Computed values

r²SCAN+rVV10 gives C4H14CdCl4N2 in P21/c a single-crystal elastic constant C11 of 41.1 GPa, a single-crystal elastic constant C12 of 13.4 GPa, a single-crystal elastic constant C13 of 19.0 GPa, a single-crystal elastic constant C22 of 43.2 GPa, a single-crystal elastic constant C23 of 21.6 GPa and a single-crystal elastic constant C33 of 34.3 GPa.
DFT-r2SCAN predicts that AlB2-type MnB$_2$ in P6/mmm has a single-crystal elastic constant C11 of 554 GPa, a single-crystal elastic constant C12 of 114 GPa, a single-crystal elastic constant C13 of 56.3 GPa, a single-crystal elastic constant C33 of 300 GPa and a single-crystal elastic constant C44 of 125 GPa.
r²SCAN+rVV10 predicts that Ba$_4$Cu in Cmce has a single-crystal elastic constant C11 of 22.8 GPa, a single-crystal elastic constant C12 of 5.9 GPa, a single-crystal elastic constant C13 of 6.1 GPa, a single-crystal elastic constant C22 of 20.1 GPa, a single-crystal elastic constant C23 of 5.3 GPa and a single-crystal elastic constant C33 of 19.9 GPa.
DFT-r2SCAN gives Hf$_5$Au$_3$ in P4/mmm a single-crystal elastic constant C11 of 214 GPa, a single-crystal elastic constant C12 of 86.6 GPa, a single-crystal elastic constant C13 of 137 GPa, a single-crystal elastic constant C33 of 162 GPa, a single-crystal elastic constant C44 of 74.1 GPa and a single-crystal elastic constant C66 of 50.4 GPa.